Calculated properties

Al2MgPd3 (space group P4/mmm, tetragonal), (001) surface, outermost layer Pd, subsurface Al; DFT-r2SCAN; electron work function 4.83 eV
AuHgPd2 (space group P4/mmm, tetragonal), (211) surface; DFT-r2SCAN; electron work function 4.87 eV
La2Ni2Zn (space group Immm, orthorhombic), (101) surface, outermost layer Zn, subsurface La; DFT-r2SCAN; electron work function 3.00 eV
Ge5Si11 (space group P1, triclinic), (031) surface, outermost layer Ge5Si11, subsurface Ge5Si11; DFT-r2SCAN; electron work function 4.79 eV
AgCl6InRb (space group C2, monoclinic), (100) surface, d_slab = 10.4 Å; DFT (LDA); electron work function 6.45 eV
CdZr (space group P4/nmm, tetragonal), (001) surface; DFT-r2SCAN; electron work function 3.49 eV
La2Rh3Sn5 (space group Ibam, orthorhombic), (110) surface, outermost layer La, subsurface 2 Sn; DFT-r2SCAN; electron work function 3.48 eV
Ru3W (space group P6_3/mmc, hexagonal), (0001) surface; DFT-r2SCAN; electron work function 4.67 eV
La3PdAg2In3 (space group P-62m), (0001) surface, ending in Ag2In3 over La3Pd; DFT-r2SCAN; electron work function 4.30 eV
LaRu2Sb2, (101)-oriented film, approximately 8 Å thick, indexed in the ordered unit cell, with P on the outermost Sb sites; DFT-PBEsol; electron work function 4.48 eV
CrPt3 (space group P63/mmc), (0001) surface, 11.2 Å film; r²SCAN+rVV10; electron work function 5.30 eV
CoNiSb2Ti2 (space group P-4m2, tetragonal), (001) surface, spin-paired calculation; DFT-r2SCAN; electron work function 3.95 eV